{"formula": "KTaO3", "sg": "No. 148", "case": "neutral lithium interstitial, 40-site supercell", "xc": "PBEsol", "largest shift of a host atom [Å]": 0.234}
{"formula": "Y3SeS2", "sg": "No. 164", "case": "neutral sulfur self-interstitial, 24-site supercell", "xc": "r²SCAN", "largest shift of a host atom [Å]": 0.353}